## tetragonal BaO3Ti in P4mm, neutral Ti-site vacancy, μ_Ti at the Ti-rich limit
r2SCAN results
formation energy before geometry optimization: 17.02 eV
variation of the total magnetic moment: 2 μB

## F6MgRh in R-3, neutral F-site vacancy, μ_F at the F-rich limit
r2SCAN results
formation energy before geometry optimization: 3.66 eV
variation of the total magnetic moment: -1 μB

## As2Ba3Cr2O5Sc2 in I4/mmm, neutral Ba-site vacancy, 2a site (0, 0, 0), Ba-rich conditions
r2SCAN results
formation energy before geometry optimization: 7.24 eV
variation of the total magnetic moment: 0.0 μB

## O2Te in Fdd2, neutral Te-site vacancy, μ_Te at the Te-rich limit
r2SCAN results
formation energy before geometry optimization: 9.69 eV
variation of the total magnetic moment: 2 μB

## Au5Ca6 in Immm, neutral Ca-site vacancy, 4g (0, 0.25, 0), calcium-rich growth
r2SCAN results
formation energy before geometry optimization: 1.92 eV

## Mg3Nb6O11 in P-3m1, neutral Mg-site vacancy, 1a site (0, 0, 0), Mg-rich conditions
r2SCAN results
formation energy before geometry optimization: 5.08 eV

## NiS6Ti3 in P-31c, neutral S-site vacancy, μ_S at the S-rich limit
r2SCAN results
formation energy before geometry optimization: 3.42 eV

## C54-Si2Ti, neutral Ti-site vacancy, μ_Ti at the Ti-rich limit
r2SCAN results
formation energy before geometry optimization: 4.29 eV
variation of the total magnetic moment: 0.0 μB

## La3Co in Pnma, neutral La vacancy, site 8d at 0.15 0.07 0.67, La-rich
r2SCAN results
formation energy before geometry optimization: 2.23 eV
variation of the total magnetic moment: -1.3 μB

## Ag2GeHgS4 in Pc, neutral Ag-site vacancy, 2a site (0.23, 0.32, 0.75), Ag-rich conditions
r2SCAN results
formation energy before geometry optimization: 1.26 eV

## As4In2SnZn in I-42m, neutral In-site vacancy, μ_In at the In-rich limit
r2SCAN+rVV10 results
remark: ends as As on In's site beside a vacancy of As
formation energy before geometry optimization: 4.12 eV

## B2 YCd in Pm-3m, neutral Y vacancy, Y-rich
r2SCAN results
formation energy before geometry optimization: 2.08 eV